Computed values

Compound, Space group, Case, lab value, Theory, Remark, Highest zone-center phonon frequency [cm-1]
monoclinic CoF6Ti, C2/m, -, -, r2SCAN+U, has imaginary modes; without LO-TO splitting, 657
rhombohedral Cl6Pb2Sn, R-3m, keeping the Pb2SnBr6 lattice, -, r2SCAN+rVV10, "doubtful: a control may not isolate what it is meant to, or may not be quite as described; without LO-TO splitting", 192
monoclinic Mg2OS, Cm, -, -, PBEsol, without LO-TO splitting, 540
tetragonal Ge2IrRu, P4/mmm, -, -, PBEsol, without LO-TO splitting, 256
HfRhCoGa, F-43m, -, -, SevenNet-l3i5 (machine-learned potential), without LO-TO splitting, 134
UBi2O6, P-3m1, +2% biaxial strain in the (0001) plane, -, r2SCAN, without LO-TO splitting, 647
BaAl2S4, Cccm, -, -, r2SCAN+rVV10, without LO-TO splitting, 522
Ag2SbOF5, Imm2, -, -, SevenNet-l3i5 (machine-learned potential), without LO-TO splitting, 700
orthorhombic AlRbSe2, Fddd, -, -, r2SCAN+rVV10, without LO-TO splitting, 449
monoclinic Lu4S4SeTe, C2/m, keeping the Y4S4TeSe lattice, -, HSE06, without LO-TO splitting, 307
orthorhombic HLa2LiO3, Immm, -, -, PBEsol, without LO-TO splitting, 1352
tetragonal N2TiV, P4/mmm, -, -, r2SCAN, without LO-TO splitting, 587
orthorhombic KLiO, Cmce, -, -, r2SCAN, without LO-TO splitting, 677
rhombohedral dimolybdenum nitride, R-3m, pressurized to 8 GPa, -, AM05, without LO-TO splitting, 670
AuLiCuPSe4, I-4, "+1.5% uniaxial strain along [001], other dimensions held", -, PET-MAD-S 1.6 (machine-learned potential), without LO-TO splitting, 374
monoclinic La3O24Y13, C2, -, -, r2SCAN, without LO-TO splitting, 582
hexagonal Br2IK, P6_3/mmc, -, -, HISS, without LO-TO splitting, 211
tetragonal AuGaTe2, I-42d, keeping the AgGaTe2 lattice, -, PBEsol, without LO-TO splitting, 198
orthorhombic AuBaGa2In, Imm2, -, -, PBEsol, without LO-TO splitting, 177
orthorhombic Br2Cl2Cs2F2Ti, Fmmm, -, -, PET-MAD-S 1.6 (machine-learned potential), without LO-TO splitting, 648
RbCsZn2P2, P-3m1, -, -, SevenNet-0 (machine-learned potential), without LO-TO splitting, 238
orthorhombic Al2N2O3SiSr, P2_12_12_1, -, -, r2SCAN, without LO-TO splitting, 1007
sanmartinite (zinc tungstate), -, -, "highest zone-centre phonon = 906.9 cm⁻¹ (wolframite, 298 K, highest Raman-active mode, Ag; infrared modes not listed, Raman spectroscopy)", vdW-DF-cx, without LO-TO splitting, 881
tetragonal Ni2Si2Ta, I4/mmm, -, -, PBEsol, without LO-TO splitting, 564